First-principles data

r²SCAN+rVV10 and r²SCAN predicts that Zn3In2S6 (zinc indium sulfide) [P3m1] has an electron Frohlich coupling of 0.491, an electron polaron binding of 16 meV and an electron polaron mass of 0.18 m_e.
r2SCAN meta-GGA predicts that Rb3Tm(BO3)2 [P-3m1] has an electron mass (in the ab plane) of 0.66 m_e and an electron mass (along c) of 0.42 m_e.
r2SCAN meta-GGA gives YVOSe2 [C2/m] (T/K = 300) a median free path (heat carriers) of 15 nm, a median speed (heat carriers) of 2.5 km/s and a median lifetime (heat carriers) of 6.2 ps.
SevenNet-0 (machine-learned potential) predicts that ZnAgCl3 (zinc silver chloride) [P-31m] (remark: without LO-TO splitting) has a top optical phonon of 234 cm-1.
r²SCAN+rVV10 shifted to the HSE06 gap gives Rb3BiSc2Se6 (rubidium bismuth scandium selenide) [C2/m] a refractive index at long wavelengths of 2.52, an electronic permittivity of 6.33, a refractive index at 589 nm of 2.74, a birefringence at long wavelengths of 0.218, a birefringence at 589 nm of 0.320 and a Abbe number of 8.3.
HSE06 hybrid DFT predicts that TlSc(SO4)2 [P-3m1] has an electronic permittivity of 2.65, a refractive index of 1.63, a birefringence of 0.013, a reflectance below the gap of 0.057 and an electronic polarisability of 16.2 Å³ per formula unit.
r²SCAN with HSE06 band edges gives Li incorporated on the Mg sublattice in antifluorite dimagnesium carbide a transition level above valence band (0/-1) of 0.09 eV and a transition level below conduction band (0/-1) of 1.31 eV.
r2SCAN meta-GGA gives CaSc intermetallic [P4/nmm] a width of hyperbolic range of 0.00 eV and a mean interband ε2 from 800 to 2500 nm of 35.
PET-MAD-S 1.6 (machine-learned potential) predicts that SnHfF6 (tin hafnium fluoride) [Fm-3m] has a lowest optical phonon at the zone centre (negative if imaginary) of 20.64 cm⁻¹.
r²SCAN+rVV10 gives the tetragonal CoGa3 (001)/tetragonal Sr2Nb5O9 (001) interface a work of separation of 1.46 J/m², a shortest distance across of 2.01 Å and a contact potential of 3.36 eV.
DFT (PBEsol) predicts that RbMoF6 (rubidium molybdenum fluoride) [R-3] has a lowest optical phonon at the zone centre (negative if imaginary) of 36.30 cm⁻¹.
rev-vdW-DF2 gives 1T-tin diselenide a hole mass (harmonic mean over directions) of 0.588 m_e.
Measurements on Al0.5In0.5N (alloy, wurtzite, P63mc) find an optical gap of 2.56 eV (film, sputtered on sapphire, degenerate n-type 10^20-10^21 cm-3, Burstein-Moss shifted). DFT (PBEsol) gives InAlN2 (indium aluminum nitride) [P3m1] (uniaxial strain ∥ [1-100]: +0.8%) a calculated smallest direct gap of 0.912 eV.
r2SCAN meta-GGA gives TiCo6Ga5 [Cmmm] a largest spin moment within a sphere of 0.88 μB.
r2SCAN meta-GGA gives cesium permanganate [Pnma] an electron mass (along a) of 6.7 m_e, an electron mass (along b) of 9.7 m_e and an electron mass (along c) of 12 m_e.
HSE06 hybrid DFT predicts that Li vacancy in LiB13C2 [Imma] has a transition level above valence band (0/-1) of 0.16 eV and a transition level below conduction band (0/-1) of 3.23 eV.
r2SCAN meta-GGA gives KCuPdO2 (potassium copper palladium oxide) [Imma] a field gradient Vzz (K) of 2.30 ×10²¹ V/m², a field gradient's asymmetry (K) of 0.44, a quadrupole coupling size (K) of 3.35 MHz, a highest NQR line (K) of 1.73 MHz, a field gradient Vzz (Cu) of -9.28 ×10²¹ V/m² and a field gradient's asymmetry (Cu) of 0.43.
r2SCAN meta-GGA gives Mo4SnGeC2 [P-6m2] a width of hyperbolic range of 0.00 eV and a mean interband ε2 from 800 to 2500 nm of 44.
r2SCAN meta-GGA predicts that Ti5Ga3 intermetallic [P63/mcm] has an elastic constant (C11) of 254 GPa, an elastic constant (C12) of 92.7 GPa, an elastic constant (C13) of 50.3 GPa, an elastic constant (C33) of 240 GPa and an elastic constant (C44) of 84.3 GPa.
r²SCAN+rVV10 gives AgBiO2 (silver bismuth oxide) [P21/m] (T/K = 600) a lattice thermal conductivity of 1.8 W/(m K), an isotopically pure lattice thermal conductivity of 1.8 W/(m K), a lattice thermal conductivity in 100 nm grains of 1.6 W/(m K), a lattice thermal diffusivity of 0.77 mm²/s, an isochoric heat capacity of 2.37 MJ/(m³ K) and a heat capacity weighted anharmonic linewidth percent of frequency of 7.4.
HSE06 hybrid DFT predicts that a (110)-oriented tetragonal lanthanum vanadate surface (outermost layer 2 O, subsurface LaV, from the bulk band edges) has a surface electron affinity of 3.83 eV.
r2SCAN meta-GGA predicts that the (0001) surface of YZrB4 (yttrium zirconium boride) [P6/mmm] has a surface energy of 2.84 J/m2.
HSE06 hybrid DFT predicts that Ta5Mo3 intermetallic [P4/mmm] has an energy of formation of -0.19 eV/atom.
SOGGA gives Zr4Co4ZnAg [C2/m] an energy of formation of -0.29 eV/atom.